Calculated properties

DFT (r2SCAN) predicts that Ag2 Hg1 S2 Se2 Si1 [C2] has a ρ$_{calc}$ of 5.79 g/cm³, an energy relative to the most stable decomposition products of 37 meV atom⁻¹ and an E$_{coh}$ of 3.10 eV/atom.